First-principles data

HSE06 run on CsKIrF6 (P312) finished: calculated least direct gap = 2.20 eV
r²SCAN run on bct Sn (I4/mmm) finished: width of hyperbolic range = 0.00 eV, mean interband ε2 from 800 to 2500 nm = 27
r²SCAN run on Rb3AlO3 (C2/m) finished: formation energy = -2.11 eV per atom
r²SCAN+rVV10 run on CmSCl (P2_1/c) finished: bulk over shear modulus = 2.05, longitudinal sound speed = 3.43 km/s, transverse sound speed = 1.86 km/s, mean sound speed = 2.08 km/s, Debye temperature = 210 K, minimum lattice thermal conductivity = 0.46 W/(m K)